Calculated properties

[DFT-HSE06] orthorhombic IrAg3 [Cmmm]: cell volume = 131.4 Å³, number of formula units Z = 2, volume per atom = 16.42 Å³
[r2SCAN+D3(BJ)+SOC] hexagonal Pt3Sb [P63/mmc]: cell volume (Z = 2) = 132.0 Å³
[DFT-PBE] trigonal FeCoNi [P3m1]: cell volume = 33.59 Å³, number of atoms in the cell = 3
[DFT-r2SCAN] high-temperature cubic Ni3Sn: cell volume = 202.1 Å³, number of formula units Z = 4, volume per atom = 12.63 Å³
[DFT-r2SCAN] monoclinic Ca3Mg7Sn4 [C2/m]: cell volume = 722.4 Å³, number of atoms in the cell = 28
[DFT-PBE] trigonal IrAl [P3m1]: cell volume = 117.0 Å³, number of formula units Z = 4
[MACE-MPA-0 (machine-learned potential)] monoclinic AuAgPd2In [Cm]: cell volume (Z = 2) = 178.3 Å³
[LAK] dreyerite (bismuth vanadate): cell volume (24 atoms) = 353.1 Å³
[DFT-r2SCAN] rhombohedral MgZn4S4Se [R3m]: cell volume (hexagonal axes, 30 atoms) = 623.1 Å³
[DFT-r2SCAN] trigonal LaIn2N3 [P-3m1]: cell volume = 86.71 Å³, number of formula units Z = 1, volume per atom = 14.45 Å³
[DFT-PBEsol] tetragonal In2PAs [P4/mmm]: cell volume = 85.89 Å³, number of formula units Z = 1
[PET-OMat-S (machine-learned potential)] BaSrZn2Sn2 [P-3m1]: cell volume = 182.6 Å³, number of formula units Z = 1, volume per atom = 30.43 Å³
[DFT-PBEsol] tetragonal CoPtPdNi5 [P4/mmm]: cell volume = 92.92 Å³, number of atoms in the cell = 8
[DFT-r2SCAN] Li2BrCl [P3m1]: cell volume (4 atoms) = 90.80 Å³
[SevenNet-l3i5 (machine-learned potential)] YSc2In2N5 [P-1]: cell volume (20 atoms) = 257.1 Å³, volume per atom = 12.86 Å³
[SevenNet-0 (machine-learned potential)] tetragonal SrLi4Ge3 [P4/mmm] (remark: doubtful: it relaxed to a cell whose proportions differ from the given one's by over 8%): cell volume = 161.4 Å³, number of atoms in the cell = 8, volume per atom = 20.17 Å³
[DFT-PBEsol] tetragonal Ag4TiTe4 [I-42m]: cell volume (Z = 2) = 503.8 Å³
[r2SCAN+rVV10] monoclinic FePt2Ni [C2/m]: cell volume = 107.0 Å³, number of atoms in the cell = 8
[r2SCAN+rVV10] C4H8Cd3N6O10S2 [P21/c]: cell volume = 750.4 Å³, number of atoms in the cell = 66
[r2SCAN+rVV10] Tl2InAlS4 [Pmn21]: cell volume (16 atoms) = 444.5 Å³
[DFT (LDA)] trigonal GeAlSbSe [P3m1]: cell volume (4 atoms) = 105.6 Å³, volume per atom = 26.40 Å³
[MACE-MPA-0 (machine-learned potential)] orthorhombic NiAg [Cmmm]: cell volume = 58.81 Å³, number of formula units Z = 2
[rigid-ion Morse (force field)] monoclinic Sr3CaZn4O8 [Pm]: cell volume = 215.7 Å³, number of formula units Z = 1
[DFT-PBE] TiO2 [P42/nmc]: cell volume (6 atoms) = 61.21 Å³, volume per atom = 10.20 Å³